Compound & Space group & Case & Theory & Result \\
\hline
AgIn$_{2}$AsS$_{2}$ & I-4m2 & mobile electrons & HSE06 + spin-orbit coupling & thermoelectric power at 900 K and a carrier density of 1e+18 cm⁻³ -348 uV/K; thermoelectric power at 900 K and a carrier density of 1e+19 cm⁻³ -180 uV/K; thermoelectric power at 900 K and a carrier density of 1e+20 cm⁻³ -67 uV/K \\
beta-CdC$_{2}$O$_{4}$ & - & p-type conduction & HSE06 + spin-orbit coupling & thermoelectric power at 900 K and a carrier density of 1e+18 cm⁻³ 826 uV/K; thermoelectric power at 900 K and a carrier density of 1e+19 cm⁻³ 628 uV/K; thermoelectric power at 900 K and a carrier density of 1e+20 cm⁻³ 430 uV/K; thermoelectric power at 900 K and a carrier density of 1e+21 cm⁻³ 233 uV/K \\